Simulation summary

Q: What does DFT (r2SCAN) give for manganese cobalt gallium germanide (Mn4Co8Ga3Ge) [#166]?
A: The ρλ figure of merit along the worst transport axis is 18.6 ×10⁻¹⁶ Ω m² and the degree of transport spin polarisation is 56 %.

Task: estimate the r2SCAN+rVV10 with HSE06 band edges result for a Pm-3m RuAl (100)/Fm-3m K2PtCl6 (100) Schottky contact (remark: this method failed a lab check: a barrier's change between two metals on one substrate).
Answer: n-type Schottky barrier height 0.202 eV and p-type Schottky barrier height 2.72 eV